Calculated properties

* Ni6OF11 (Pm): r²SCAN+U conventional cell volume 199.4 Å³, number of formula units Z 1
* Cd5Se4Te (I4/m): SevenNet-l3i5 (machine-learned potential) cell volume 495.6 Å³, number of formula units Z 2
* rock-salt YN (Fm-3m): MACE-MPA-0 (machine-learned potential) unit cell volume (Z = 4) 118.8 Å³, volume per atom 14.85 Å³
* NaTlS2 (P-6m2): PBEsol+D3(BJ) volume of the conventional unit cell 97.83 Å³, number of formula units Z 1, volume per atom 24.46 Å³